Q: What does r²SCANh give for AlAu2GaS4 in P2/m, No. 10?
A: The ε_s is 10.9.